Calculated properties

Bi$_{2}$FeLa$_{4}$ (I4/mmm); r2SCAN+rVV10; energy above the ground-state hull: 116 meV per atom; cohesive energy of the solid: 4.53 eV atom⁻¹; electronic density of states at the Fermi level N(E$_{F}$): 0.68 per eV per atom; bare Sommerfeld coefficient: 11.20 mJ/(mol K²); density: 7.80 g/cm^3; E$_{form}$ (SOC): -0.665 eV atom⁻¹
RhV (Cmmm); PBEsol+DMFT; electronic specific heat coefficient C$_{el}$/T: 5.994 mJ/(mol K²)
SrCoRuSi2 (I-4m2); DFT (r2SCAN); energy above the ground-state hull: 19 meV per atom; cohesive energy of the solid: 5.02 eV atom⁻¹; electronic density of states at the Fermi level N(E$_{F}$): 0.44 per eV per atom; bare Sommerfeld coefficient: 5.20 mJ/(mol K²); density: 5.78 g/cm^3
C6H8Cl6Cu2N4 (P-1), -1.6% biaxial strain in the (001) plane; PBEsol+DMFT (remark: not the ground state); electronic specific heat coefficient C$_{el}$/T: 34.58 mJ/(mol K²)